Calculated properties

Co$_{2}$Mn$_{3}$Ni in P$\bar{3}$m1, no. 164 by SevenNet-0 (machine-learned potential) -> unit cell volume (Z = 1) 74.20 Å³
Sb2S3 in C2/m by r2SCAN+D3(BJ) -> cell volume 507.9 Å³, number of formula units Z 4, volume per atom 25.39 Å³
AlSe$_{4}$W in Cmmm, no. 65 by r2SCAN-L -> volume of the conventional unit cell 271.1 Å³, number of formula units Z 2, volume per atom 22.59 Å³
CuGeLiSe$_{3}$ in P1, no. 1 by HSE06 hybrid DFT -> conventional cell volume (Z = 2) 270.4 Å³
CS$_{2}$Sc$_{4}$Se in Cccm, no. 66 by r2SCAN meta-GGA -> unit-cell volume (32 atoms) 555.1 Å³
TiTmSbO6 in P312, trigonal by r2SCAN meta-GGA -> cell volume V (9 atoms) 109.6 Å³
Mn3Al in I4/mmm by r2SCAN meta-GGA -> unit cell volume 107.2 Å³, number of atoms in the cell 8
N$_{2}$VY in P6$_{3}$/mmc, no. 194 by optB88-vdW -> cell volume V 90.19 Å³, number of atoms in the cell 8
NiAl6 in P-1 by MEAM (force field) (remark: doubtful: it relaxed to a cell whose proportions differ from the given one's by over 8%) -> volume of the conventional unit cell 108.3 Å³, number of formula units Z 1
Ag$_{3}$CuNi$_{2}$Sn$_{2}$ in Pm, no. 6 by PET-OMat-S (machine-learned potential) -> unit cell volume (8 atoms) 129.4 Å³
VMnB4 in Pmmm by MACE-MPA-0 (machine-learned potential) -> conventional cell volume 45.58 Å³, number of atoms in the cell 6
Zn2TaN3 in Cmc21 by HSE06 hybrid DFT -> cell volume (24 atoms) 304.9 Å³, volume per atom 12.70 Å³
Co$_{6}$TaTi in P4/mmm, no. 123 by DFT (PBE) -> volume of the conventional unit cell (Z = 1) 95.63 Å³
Cu$_{4}$N$_{12}$OP$_{6}$ in I$\bar{4}$3m, no. 217 by r2SCAN meta-GGA -> unit-cell volume (46 atoms) 508.5 Å³
PtRu$_{2}$Sc$_{4}$Sn in R$\bar{3}$m, no. 166 by r2SCAN meta-GGA -> volume of the unit cell (hexagonal axes) 430.3 Å³, number of atoms in the cell 24, volume per atom 17.93 Å³
AlHoPt in Pnma, no. 62 by r2SCAN meta-GGA -> cell volume 231.2 Å³, number of formula units Z 4, volume per atom 19.27 Å³
Nb$_{2}$PtZn in Pmmm, no. 47 by r2SCAN meta-GGA -> volume of the conventional unit cell 64.12 Å³, number of atoms in the cell 4
RbSb in Cmmm by r2SCAN+rVV10 -> conventional cell volume 321.8 Å³, number of atoms in the cell 8
anatase HfO$_{2}$ by DFT (PBEsol) -> volume of the unit cell 165.1 Å³, number of atoms in the cell 12
D019 Ir$_{3}$W in P6$_{3}$/mmc, no. 194 by DFT (PBEsol) -> conventional cell volume 114.3 Å³, number of atoms in the cell 8
CdSiNSb in P3m1 by PET-OMAD-S+D3(BJ) (machine-learned potential) -> conventional cell volume 80.16 Å³, number of atoms in the cell 4
As$_{4}$O$_{2}$S$_{3}$Se in Cm, no. 8 by SevenNet-0+D3(BJ) (machine-learned potential) -> conventional cell volume (20 atoms) 392.1 Å³, volume per atom 19.61 Å³
Mg2GdCu in I4/mmm by MACE-MPA-0 (machine-learned potential) -> unit cell volume 171.7 Å³, number of atoms in the cell 8
Hf2ZrTe4SSe in Cm, #8 by rVV10 -> unit cell volume (Z = 2) 526.9 Å³
N$_{5}$OTa$_{6}$ in I4/mmm, no. 139 by r2SCAN meta-GGA -> cell volume V (Z = 2) 302.3 Å³
As$_{2}$O$_{2}$Sr$_{2}$Zn$_{3}$ in I4/mmm, no. 139 by r2SCAN+rVV10 -> conventional cell volume 311.2 Å³, number of atoms in the cell 18, volume per atom 17.29 Å³
Al$_{2}$Cu$_{2}$Pt$_{3}$ in R3m, no. 160 by PET-OMat-S (machine-learned potential) -> unit cell volume (hexagonal axes, Z = 3) 302.6 Å³
V2O in P-3m1 by HISS -> cell volume V (Z = 1) 30.36 Å³, volume per atom 10.12 Å³
NV$_{2}$ in P4$_{2}$/mnm, no. 136 by PET-MAD-S 1.6 (machine-learned potential) -> conventional cell volume 63.10 Å³, number of formula units Z 2
Ag$_{3}$AsSn$_{6}$ in P$\bar{4}$, no. 81 by r2SCAN meta-GGA -> unit-cell volume (Z = 8) 2284 Å³
Ta2Nb4AsP5 in Cm by r2SCAN meta-GGA -> unit cell volume 387.6 Å³, number of formula units Z 2
Si$_{3}$Sn in R3m, no. 160 by DFT (PBEsol) -> volume of the unit cell (hexagonal axes) 279.9 Å³, number of formula units Z 3